Task: estimate the r²SCAN+U result for K2NiF6 [Fm-3m].
Answer: elastic constant C11 41.0 GPa, elastic constant C12 17.4 GPa and elastic constant C44 13.9 GPa

Q: What does r2SCAN give for monoclinic Zr₃Mn₈Al [Cm]?
A: The bulk modulus B_0 is 71 GPa.

Task: estimate the r2SCAN result for the (10-10) surface of HfPdGa [P-62c] (ending in 2 Ga over 2 Pd and, on the other side, ending in Hf over Pd2Ga2).
Answer: average surface energy of the two slab faces 1.88 J/m2 and average isotropic surface stress (positive = tensile) 2.2 N/m

Q: What does r2SCAN give for rhombohedral Mg [R3̄m]?
A: The heat of formation is 0.01 eV per atom.

Task: estimate the PBEsol result for orthorhombic In₃Al₂N₄As [Imm2] ((001) in-plane biaxial strain of +0.8%).
Answer: density of states within about 0.2 eV of the Fermi energy 0.082 states/eV per atom, energy difference ΔE with respect to the unstrained lattice 0.716 meV per atom and average of the two in-plane principal stresses (tension taken as positive) 1.056 GPa

Task: estimate the r²SCAN+U result for MgVSi2O6 [C2/c].
Answer: m_e* (DOS) 0.47 m_0, N_C (300 K) 8.2e+18 cm^-3, separation between the lowest conduction band and the next one of the same spin 0.48 eV, hole DOS effective mass 29 m_0, hole effective density of states (Nv) at 300 K 3.9e+21 cm^-3 and ΔE to next VB (same spin) 0.00 eV

Q: What does HSE06 give for interstitial H in wurtzite InSb?
A: The (0/+1) donor level above the valence band is 0.37 eV and the donor ionization energy (0/+1) is 0.00 eV.

Task: estimate the r²SCAN+rVV10 result for monoclinic C₂H₄Ba₂F₂O₆S₂ [P2₁/c].
Answer: m_e* (DOS) 1.0 m_0, N_C (300 K) 2.6e+19 cm^-3, energy separation to the next conduction band 0.46 eV, hole effective mass m_h* 9.8 m_0, hole DOS effective mass 12 m_0 and hole effective density of states (Nv) at 300 K 1.1e+21 cm^-3

Q: What does r2SCAN give for tetragonal YPt₂Si₂ [P4/nmm]?
A: The density of states at the Fermi level is 0.44 per eV per atom.

Task: estimate the r2SCAN result for orthorhombic Y₆Si₅ [Ibam].
Answer: Im ε_inter at ħω = 0.5 eV 29, Im ε_inter at ħω = 0.75 eV 27, Im ε_inter at ħω = 1 eV 24, Im ε_inter at ħω = 1.25 eV 19, Im ε_inter at ħω = 1.5 eV 19 and Im ε_inter at ħω = 2 eV 18

Task: estimate the r²SCAN + spin-orbit coupling result for holes in SrHfO3 [Cmcm].
Answer: Seebeck coefficient α for a doping density of 1e+18/cm³ at 600 K 822 μV/K, Seebeck coefficient α for a doping density of 1e+19/cm³ at 600 K 624 μV/K, Seebeck coefficient α for a doping density of 1e+20/cm³ at 600 K 427 μV/K and Seebeck coefficient α for a doping density of 1e+21/cm³ at 600 K 238 μV/K

Q: What does r2SCAN give for trigonal ordered Hf₂In₀.₅Al₀.₅C [P3̄m1]?
A: The Im ε_inter at ħω = 0.5 eV is 20, the Im ε_inter at ħω = 0.75 eV is 22, the Im ε_inter at ħω = 1 eV is 20, the Im ε_inter at ħω = 1.25 eV is 17, the Im ε_inter at ħω = 1.5 eV is 17 and the Im ε_inter at ħω = 2 eV is 17.

Q: What does r²SCAN+rVV10 give for RbTb2Ag3Te5 [Cmcm]?
A: The m_e* (DOS) is 0.64 m_0, the N_C (300 K) is 1.3e+19 cm^-3, the energy separation to the next conduction band is 0.01 eV, the hole effective mass m_h* is 0.37 m_0, the hole DOS effective mass is 0.50 m_0 and the hole effective density of states (Nv) at 300 K is 8.7e+18 cm^-3.

Task: estimate the r²SCAN+rVV10 result for a (100) slab of tetragonal In₂TeSe₄ [I4/m].
Answer: surface formation energy 0.36 J/m2

Task: estimate the r2SCAN result for rhombohedral Rb₂SiTe₃O₁₂ [R3̄m].
Answer: average volume of rubidium atoms by Bader partitioning 25.5 Å3, average volume of silicon atoms by Bader partitioning 2.5 Å3, average volume of tellurium atoms by Bader partitioning 8.3 Å3 and average volume of oxygen atoms by Bader partitioning 13.5 Å3

Q: What does optB88-vdW give for tetragonal TaSbRh₆ [P4/mmm] (1:1 superlattice) (remark: doubtful: it includes the strain energy of another functional's geometry)?
A: The heat of formation is -0.37 eV per atom.